MACE-MPA-0+D3(BJ) (machine-learned potential) gives monoclinic AgAuB2O4 (C2) a cell volume V (Z = 2) of 206.2 Å³.
BLYP predicts that hcp scandium (P6$_{3}$/mmc, #194) has a cell volume V (2 atoms) of 49.96 Å³.
r2SCAN meta-GGA predicts that rhombohedral Ru$_{2}$La$_{3}$ (R$\bar{3}$c, #167) has a cell volume V (hexagonal axes) of 856.8 Å³ and a number of atoms in the cell of 30.
r2SCAN meta-GGA gives Pd3PbSnGe (Pnma) a cell volume V (Z = 4) of 461.3 Å³.
r2SCAN meta-GGA predicts that tetragonal Pd$_{5}$YAs (P4/mmm, #123) has a cell volume V of 118.3 Å³ and a number of atoms in the cell of 7.
optB88-vdW predicts that orthorhombic PdV$_{2}$ (Fmmm, #69) has a cell volume V of 168.3 Å³ and a number of atoms in the cell of 12.
HSE06 hybrid DFT gives KNa3N4Cl2 (Cm) a cell volume V of 379.7 Å³, a number of formula units Z of 2 and a volume per atom of 18.99 Å³.
vdW-DF3-opt1 predicts that orthorhombic MoTi$_{2}$ZrGe$_{8}$ (C222, #21) has a cell volume V (24 atoms) of 385.4 Å³ and a volume per atom of 16.06 Å³.
SevenNet-0 (machine-learned potential) gives Co5Cu2 (C2/m) a cell volume V of 155.9 Å³, a number of atoms in the cell of 14 and a volume per atom of 11.13 Å³.
r2SCAN meta-GGA predicts that tetragonal ZnIr$_{4}$Ca$_{2}$Si$_{3}$ (P$\bar{4}$m2, #115) has a cell volume V (10 atoms) of 168.8 Å³.
DFT (PBEsol) gives rhombohedral BiAgP$_{2}$Se$_{6}$ (R$\bar{3}$, #148) a cell volume V (hexagonal axes) of 1511 Å³, a number of formula units Z of 6 and a volume per atom of 25.19 Å³.
optB86b-vdW gives orthorhombic antimony selenoiodide (Pnma, #62) a cell volume V (Z = 4) of 380.3 Å³ and a volume per atom of 31.69 Å³.